With DFT-r2SCAN, we obtain for a sodium chloride(21-30) slab (P63/mmc) an E_surf of 0.2 J/m². In the lab, NaCl (phase not stated) shows a surface energy of 0.3 J/m² (single crystal, 77 K, fracture surface energy, in liquid N2, cleavage fracture).

With DFT-r2SCAN, we obtain for a Mg2Pd5Te(110) slab (Pbam) an E_surf of 1.0 J/m².

Calculations on a TiIn(101) slab (P4/mmm) with DFT-PBEsol yield an E_surf of 1.4 J/m².

Calculations on the (131) surface of Rh2CuZn3 (Cmmm) with r2SCAN+rVV10 yield an E_surf of 2.0 J/m².

With DFT-r2SCAN, we obtain for the (100) surface of Ti2Co2Pd (P4/mbm) (6.7 Å film) an E_surf of 2.3 J/m².

Calculations on a LaCoBN(100) slab (P4/nmm) (16.6 Å thin film) with DFT (LDA) (remark: doubtful: it includes the strain energy of another functional's geometry) yield an E_surf of 2.1 J/m².

With DFT-r2SCAN, we obtain for the (11-1) surface of Ag2InGaO4 (P2/m) an E_surf of 0.7 J/m².

Calculations on a rhombohedral iron(III) fluoride(11-23) slab (R-3c) with r2SCAN+U yield an E_surf of 0.8 J/m².

With DFT-PBEsol, we obtain for a TiTaB3(131) slab (Cmcm) an E_surf of 3.5 J/m².

With rev-vdW-DF2, we obtain for a Ti6Al2C(111) slab (Fm-3m) (18.9 Å thin film) (remark: doubtful: it includes the strain energy of another functional's geometry) an E_surf of 2.1 J/m².

Calculations on the (132) surface of In3AsP2 (Imm2) with DFT-r2SCAN yield an E_surf of 0.7 J/m².

Calculations on the (201) surface of Nb7Bi (Pm-3) with DFT-r2SCAN yield an E_surf of 2.2 J/m².

With r2SCAN+rVV10, we obtain for a ScHCl(0001) slab (R-3m) (terminated by Cl over Sc) an E_surf of 0.1 J/m².

With DFT-HSE06, we obtain for a VPt3(311) slab (Pm-3m) (5.8 Å thin film) (remark: doubtful: it includes the strain energy of another functional's geometry) an E_surf of 2.3 J/m².

Calculations on a Ga2SiTe(101) slab (I-42d) with r2SCAN+rVV10 yield an E_surf of 0.8 J/m².

Calculations on a Ba3Al2P4(001) slab (Pnma) (terminated by Ba over P) with r2SCAN+rVV10 yield an E_surf of 0.8 J/m².

Calculations on a body-centered cubic barium(310) slab with r2SCAN+rVV10 yield an E_surf of 0.4 J/m².

With DFT-PBEsol, we obtain for the (101) surface of Nb3B2 (P4/mbm) (5.8 Å film) an E_surf of 3.6 J/m².

Calculations on an AcVO4(112) slab (I41/a) with DFT-r2SCAN yield an E_surf of 0.8 J/m².

With DFT-r2SCAN, we obtain for an arsenopyrite-type iridium pernitride(101) slab an E_surf of 2.1 J/m².

With DFT-r2SCAN, we obtain for the (105) surface of Sc4Zn (I4/mmm) an E_surf of 1.2 J/m².

With DFT-r2SCAN, we obtain for the (0001) surface of Sr4Nb2O9 (P63/m) (ending in half a plane of Sr over 3 O) an E_surf of 0.8 J/m².

With DFT-r2SCAN, we obtain for a Cd4TlBiAs4(201) slab (P2/m) an E_surf of 0.3 J/m².

Calculations on a double perovskite Ba2ScNbO6(211) slab with DFT-r2SCAN yield an E_surf of 1.4 J/m².

With DFT-r2SCAN, we obtain for a Sc8C3P4(11-23) slab (R-3m) an E_surf of 1.2 J/m².

Calculations on the (11-22) surface of VCrAl (P3m1) with DFT-r2SCAN yield an E_surf of 2.2 J/m².

Calculations on a Pr5GeSi2(110) slab (I4/mcm) (terminated by half a plane of Pr2Ge2 over 2 Pr) with DFT-r2SCAN yield an E_surf of 1.1 J/m².

Calculations on the (100) surface of Zn3Al2S6 (C2) with DFT-r2SCAN yield an E_surf of 0.7 J/m².

Calculations on a MnCo7(110) slab (Fm-3m) with DFT-r2SCAN yield an E_surf of 2.6 J/m².